crystal & space group & functional & remark & result \\
\hline
ZrHf3O8 & Immm & DFT-r2SCAN & - & volume of the unit cell 300.4 Å³; number of formula units Z 2; volume per atom 12.52 Å³ \\
Co$_{3}$Ge$_{2}$ & P$\bar{6}$m2, No. 187 & DFT (LDA) & doubtful & cell volume (Z = 1) 60.78 Å³; volume per atom 12.16 Å³ \\
CrRu2 & Cmcm & DFT-r2SCAN & - & unit cell volume (12 atoms) 159.1 Å³ \\
MnNbSe$_{3}$ & P2$_{1}$/m, No. 11 & r2SCAN+rVV10 & doubtful: this method may have relaxed the cell to another structure than the given one & volume of the conventional unit cell (Z = 2) 207.0 Å³ \\
Rh$_{2}$CoNiAl$_{4}$ & P4/mmm, No. 123 & PET-OMat-S (machine-learned potential) & - & cell volume 102.3 Å³; number of atoms in the cell 8 \\
AlICl$_{6}$ & P2$_{1}$, No. 4 & r2SCAN+rVV10 & - & unit cell volume (16 atoms) 454.1 Å³; volume per atom 28.38 Å³ \\
CaCuSnS$_{2}$ & R$\bar{3}$m, No. 166 & DFT-r2SCAN & - & volume of the unit cell (hexagonal axes, Z = 6) 693.9 Å³ \\
Li2MgCdP2 & P-4m2 & MACE-MPA-0 (machine-learned potential) & - & volume of the unit cell 111.0 Å³; number of formula units Z 1; volume per atom 18.50 Å³ \\
La$_{3}$N$_{4}$H$_{3}$ & I4mm, No. 107 & DFT-r2SCAN & - & unit cell volume 590.0 Å³; number of formula units Z 4 \\
BiSbS$_{3}$ & C2/m, No. 12 & PET-OMAD-S+D3(BJ) (machine-learned potential) & - & unit cell volume 464.5 Å³; number of atoms in the cell 20 \\
Sn$_{2}$CN$_{4}$ & Aea2, No. 41 & vdW-DF2 & - & unit cell volume 559.9 Å³; number of formula units Z 4 \\
NaCl-type SrO & - & DFT (LDA) & - & unit-cell volume (8 atoms) 131.0 Å³ \\
LiSn2As2 & R-3m & PBE0 & - & volume of the unit cell (hexagonal axes) 356.6 Å³; number of formula units Z 3; volume per atom 23.77 Å³ \\
Be2SSe & I-42d & SevenNet-l3i5 (machine-learned potential) & - & cell volume 253.6 Å³; number of formula units Z 4; volume per atom 15.85 Å³ \\
Cu$_{3}$SbS$_{4}$ & P$\bar{4}$3m, No. 215 & optPBE-vdW & - & cell volume V 163.3 Å³; number of formula units Z 1; volume per atom 20.41 Å³ \\
AgAl & R$\bar{3}$m, No. 166 & DFT-PBE & - & unit cell volume (hexagonal axes, 12 atoms) 204.5 Å³ \\
Hg4P6N12O & I-43m & PET-OMat-S (machine-learned potential) & - & cell volume (46 atoms) 610.9 Å³ \\
SnSb2Te4 & R-3m & DFT (LDA) & - & unit cell volume (hexagonal axes) 654.8 Å³; number of formula units Z 3 \\
LaIr$_{3}$Be$_{2}$ & P6/mmm, No. 191 & DFT-r2SCAN & - & volume of the unit cell (6 atoms) 90.30 Å³ \\
CdZn$_{3}$O$_{4}$ & R$\bar{3}$m, No. 166 & DFT-r2SCAN & - & unit cell volume (hexagonal axes) 254.0 Å³; number of formula units Z 3 \\
AuHgPbSb2 & Cm & DFT-PBEsol & - & volume of the conventional unit cell (Z = 4) 541.7 Å³ \\
BP & P6$_{3}$mc, No. 186 & DFT-r2SCAN & - & unit cell volume 140.0 Å³; number of formula units Z 6 \\
IrGa2 & C2/m & DFT-PBEsol & - & conventional cell volume (Z = 4) 182.7 Å³ \\
TiMoWO$_{9}$ & P4mm, No. 99 & DFT-PBEsol & - & cell volume V 167.4 Å³; number of atoms in the cell 12 \\
Y$_{2}$RuGa$_{3}$ & Cmcm, No. 63 & DFT-r2SCAN & - & volume of the unit cell 445.7 Å³; number of atoms in the cell 24; volume per atom 18.57 Å³ \\
Sm & P6$_{3}$/mmc, No. 194 & DFT-PBE & - & unit cell volume 77.17 Å³; number of atoms in the cell 2 \\
In$_{2}$Te & P$\bar{3}$m1, No. 164 & SevenNet-l3i5 (machine-learned potential) & doubtful: it relaxed to a cell whose proportions differ from the given one's by over 8% & unit cell volume (Z = 1) 99.49 Å³; volume per atom 33.16 Å³ \\
ZrNiCuAl & F$\bar{4}$3m, No. 216 & EAM (force field) & - & cell volume V (Z = 4) 239.8 Å³; volume per atom 14.98 Å³ \\
Cd$_{3}$Hg$_{2}$ZnS$_{6}$ & P3m1, No. 156 & DFT-HSE06 & - & conventional cell volume (12 atoms) 296.7 Å³ \\
Zr$_{4}$Se$_{3}$S & I4mm, No. 107 & GFN1-xTB (tight binding) & doubtful: it relaxed to a cell whose proportions differ from the given one's by over 8% & unit cell volume 345.3 Å³; number of atoms in the cell 16 \\
CaNiIrSi$_{2}$ & I$\bar{4}$m2, No. 119 & DFT-r2SCAN & - & cell volume V (10 atoms) 159.4 Å³ \\
B$_{2}$SeS & R$\bar{3}$m, No. 166 & r2SCAN+rVV10 & - & unit cell volume (hexagonal axes) 359.5 Å³; number of formula units Z 6; volume per atom 14.98 Å³ \\